Calculated properties

Crystal; Space group; Theory; Vibrational contribution to the free energy at 50 K [meV atom⁻¹]; Vibrational contribution to the free energy at 100 K [meV atom⁻¹]; Vibrational contribution to the free energy at 200 K [meV atom⁻¹]; Vibrational contribution to the free energy at 298 K [meV atom⁻¹]; Vibrational contribution to the free energy at 600 K [meV atom⁻¹]; Vibrational contribution to the free energy at 1000 K [meV atom⁻¹]
tetragonal MnFe7; I4/mmm; r²SCAN; 37; 35; 21; -3; -120; -334